Computed values

- SrSnP in P4/nmm: HSE06 + spin-orbit coupling undoped conductivity over relaxation time (a, 300 K) 530 ×10¹⁸ per Ω m s, undoped conductivity over relaxation time (a, 600 K) 530 ×10¹⁸ per Ω m s, undoped conductivity over relaxation time (a, 900 K) 530 ×10¹⁸ per Ω m s, undoped conductivity over relaxation time (c, 300 K) 71 ×10¹⁸ per Ω m s, undoped conductivity over relaxation time (c, 600 K) 70 ×10¹⁸ per Ω m s, undoped conductivity over relaxation time (c, 900 K) 69 ×10¹⁸ per Ω m s